First-principles data

Calculations on C12H16Br2O2 (P-1) with r²SCAN+rVV10 yield an energy above hull (E_hull) of 159 meV/atom, a cohesive energy per atom of 4.53 eV atom⁻¹ and a crystallographic density Dx of 1.95 g/cm^3.
With DFT-r2SCAN, we obtain for Al5V (P6322, No. 182) a V 3d orbital occupancy per atom of 4.1, a band center ε_3d − EF of occupied V states of -1.25 eV, an Al 3p orbital occupancy per atom of 2.2 and a band center ε_3p − EF of occupied Al states of -4.09 eV.
With DFT-PBEsol, we obtain for ordered PbS0.8Te0.2 (P3m1, No. 156) a heat of formation of -0.36 eV atom⁻¹.
Calculations on C(111) (Fd-3m)/Si(111) (Fd-3m) with r²SCAN+rVV10 yield a shortest interfacial contact distance of 1.95 Å.
Calculations on IrSHSe (P3m1, No. 156) with r²SCAN+rVV10 shifted to the HSE06 gap yield a no(589 nm) of 3.47 and an index of refraction along c at a wavelength of 589 nm of 2.93.
With r²SCAN+rVV10, we obtain for La2SiO5(100) (P21/c)/Ta(100) (Im-3m) (remark: carriers leaked into the film; this method missed its lab check) an out-of-plane static dielectric constant of the film of 13.6.
With DFT-r2SCAN, we obtain for Ti4CO (I41md, No. 109) a reflectance (λ = 450 nm) of 46 %, a reflectance (λ = 550 nm) of 50 %, a reflectance (λ = 633 nm) of 51 % and a reflectance (λ = 650 nm) of 50 %.
Calculations on perovskite GaYO3 with DFT-r2SCAN yield a frequency of the most intense Raman mode of 509 cm-1, a percentage contribution of the strongest mode to the total integrated Raman intensity of 15, a scattering efficiency of the strongest Raman line of 21 ×10⁻⁹ per cm per sr, a total Raman efficiency S_tot of 140 ×10⁻⁹ per cm per sr and an average high-frequency dielectric constant ε∞ of 4.20.
With DFT-r2SCAN, we obtain for Sn2AgBa (Cmcm, No. 63) a perceptual lightness L* of 74, a CIELAB red-green coordinate a* of -1, a b* coordinate in CIELAB colour space of 3 and a chroma C* of 3.
With HSEsol, we obtain for PtCo3Ni (R3m) (-0.75% uniaxial strain along [010]) a net magnetic moment μ of 1.44 μB per atom.
Calculations on Ac(111) (Fm-3m)/NaLuS2(0001) (R-3m), fit 2 with r²SCAN+rVV10 (remark: this method failed a lab check: work of separation) yield a work of separation W_sep of 0.755 J/m2.
With DFT-r2SCAN, we obtain for Rh3IrPt4 (I4/mmm) an ε2^inter(3 eV) of 13 and an ε2^inter(5 eV) of 4.0.
With r²SCAN+rVV10, we obtain for YScSb (I4/mmm) a N(EF) with SOC of 0.84 per eV per atom.
Calculations on LaSrGe4 (I-4m2, No. 119) with DFT-r2SCAN yield an unscreened Drude plasma frequency ħω_p of 3.56 eV, a lowest bare plasma energy over all polarisations of 2.98 eV, a position of the lowest plasmon resonance of 13.52 eV, a −ε′/ε″ (633 nm) of 0.01, a fraction of incident sunlight absorbed by an opaque specimen of 44 % and a daylight transmission at 10 nm thickness of 28 %.
With DFT-HSE06, we obtain for an O_i center in NaPrSe2O8 (P-1, No. 2) (remark: 4f levels left out) a (−1/−2) thermodynamic transition level above the valence band edge of 3.30 eV and a (−1/−2) thermodynamic transition level below the conduction band edge of 2.48 eV.
With r²SCAN with HSE06 band edges, we obtain for S vacancy in Ag2BeSiS4 (I-4) (in the growth that favours it most) (remark: further charges may be stable) a formation energy with the Fermi level at midgap of 1.95 eV.
Calculations on BeRh3Mg2 (Cmmm, No. 65) with DFT-r2SCAN yield a heat of formation of -0.45 eV atom⁻¹.
With DFT-r2SCAN, we obtain for InLa2Ca (P4/mmm, No. 123) a La quadrupolar coupling constant CQ (absolute value) of 61.2 MHz, a highest NQR transition frequency for La of 13.1 MHz, an electric field gradient Vzz at In of -1.39 ×10²¹ V/m², an EFG asymmetry parameter η at the In site of 0.00, an In quadrupolar coupling constant CQ (absolute value) of 26.0 MHz and a highest NQR transition frequency for In of 4.33 MHz.
With PET-OMat-S (machine-learned potential), we obtain for GdCsS2 (P63/mmc, No. 194) (remark: without LO-TO splitting) a highest optical phonon frequency at Γ of 268 cm-1.
With r²SCAN+rVV10 with HSE06 band edges, we obtain for P3121 Se(10-10) on Fd-3m C(111) a VBO (Se − C) of 0.80 eV and a CBO (Se − C) of -2.93 eV.
Calculations on CuCa5O6 (C2/m, No. 12) with r²SCAN shifted to the HSE06 gap yield a real part of the refractive index for E ∥ b at 589 nm of 1.89, a refractive index at 589 nm in a direction 51° from the a axis of 1.90 and a refractive index (589 nm, 34° from c) of 1.93.
With r²SCAN+U+rVV10, we obtain for CrNaRb2Br6 (Fm-3m, No. 225) an electric field gradient Vzz at Rb of 0.00 ×10²¹ V/m², an electric field gradient Vzz at Na of 0.00 ×10²¹ V/m², an electric field gradient Vzz at Cr of -0.008 ×10²¹ V/m², an EFG asymmetry parameter η at the Cr site of 0.00, a Cr quadrupolar coupling constant CQ (absolute value) of 0.030 MHz and a highest NQR transition frequency for Cr of 0.015 MHz.
Calculations on TiYSi (P4/nmm, No. 129) with DFT-r2SCAN yield a PDOS(EF) of yttrium 4d orbitals per eV per atom of Y of 0.53, a PDOS(EF) of titanium 3d orbitals per eV per atom of Ti of 0.49 and a PDOS(EF) of silicon 3p orbitals per eV per atom of Si of 0.099.
Calculations on D03-ordered CoFe3 with DFT-r2SCAN yield an average linear thermal expansivity at T = 300 K of 10.3 ppm/°C, an average linear thermal expansion coefficient between 300 and 1000 K of 11.4 ppm/°C, an αL (full QHA, 300 K) of 10.9 ppm/°C, an electronic contribution to the thermal expansion coefficient of 0.2 ppm/°C, a thermodynamic Gruneisen parameter (300 K) of 1.80 and a thermal pressure coefficient at 300 K of 5.9 MPa/K.
With DFT-PBEsol, we obtain for TiAlLaO5 (C2/c, No. 15) an average volume per atom of 12.4 Å3/atom.
Calculations on BiRhNb (F-43m, No. 216) with DFT-PBEsol yield a net magnetic moment μ of 0.28 μB per atom.
With DFT-r2SCAN, we obtain for ScBiCa2O6 (P21/c, No. 14) a Ca root mean square displacement (1D RMSD) at 298 K of 0.085 Å, a Bi root mean square displacement (1D RMSD) at 298 K of 0.055 Å, a Sc root mean square displacement (1D RMSD) at 298 K of 0.064 Å and an O root mean square displacement (1D RMSD) at 298 K of 0.087 Å.
Calculations on AlGa2NAs2 (I-4m2, No. 119) (at 10 GPa) with DFT-PBEsol yield a wavenumber of the lowest-lying optical phonon at the Brillouin zone centre (negative if imaginary) of 51.06 cm-1.
Calculations on C16H14NPS2 (Pc, No. 7) with r²SCAN+rVV10 yield an average volume per atom of 10.8 Å3/atom.
Calculations on K2LiPaS4 (P2/m) with r²SCAN+rVV10 yield an energy above hull (E_hull) of 29 meV/atom, a cohesive energy per atom of 4.53 eV atom⁻¹, a crystallographic density Dx of 3.73 g/cm^3 and a formation energy E_f calculated with spin–orbit coupling (SOC) of -1.709 eV atom⁻¹.
Calculations on the (130) surface plane of BiSnLa (Cmcm, No. 63) with r²SCAN+rVV10 yield a surface energy σ of 0.88 J/m2.
With MS2, we obtain for a Va_Zn^0 center in Zn3RhCa2 (R-3m, No. 166) (24-atom cell, from the pure elements) (remark: doubtful: it includes the strain energy of another functional's geometry) an E_f of 1.32 eV.